r²SCAN predicts that Rb2BiWO4(PO4) [Ibca] has a maximum polar LO phonon wavenumber of 1098 cm⁻¹.
r²SCAN predicts that Sr4HfZr3O12 [P-1] has a maximum polar LO phonon wavenumber of 708 cm⁻¹.
r2SCAN and r2SCAN+rVV10 predicts that Mo2Se3S [P-6m2] has a maximum polar LO phonon wavenumber of 455 cm⁻¹.
r²SCAN predicts that RbVO$_2$(SO$_4$)·3H$_2$O [P2$_1$, monoclinic] has a maximum polar LO phonon wavenumber of 3704 cm⁻¹.
r2SCAN and HSE06 gives RhGdSr$_3$O$_6$ [R$\bar{3}$c, rhombohedral] a maximum polar LO phonon wavenumber of 595 cm⁻¹.
r2SCAN and r2SCAN+rVV10 gives Ga$_2$Te$_5$ [Cmc2$_1$, orthorhombic] a maximum polar LO phonon wavenumber of 250 cm⁻¹.
r²SCAN gives Nb$_2$Li$_8$O$_9$ [P$\bar{1}$, triclinic] a maximum polar LO phonon wavenumber of 830 cm⁻¹.
r²SCAN predicts that SnScAgS$_4$ [Imma, orthorhombic] has a maximum polar LO phonon wavenumber of 363 cm⁻¹.
r2SCAN and HSE06 gives YbRbO$_2$ [R$\bar{3}$m, rhombohedral] a maximum polar LO phonon wavenumber of 509 cm⁻¹.
r²SCAN predicts that MgB12C2 [Imma] has a maximum polar LO phonon wavenumber of 1241 cm⁻¹.
r²SCAN gives cubic perovskite SrSiO$_3$ a maximum polar LO phonon wavenumber of 783 cm⁻¹.
r2SCAN+U and HSE06 predicts that La4FeGa3O12 [P-1] has a maximum polar LO phonon wavenumber of 684 cm⁻¹.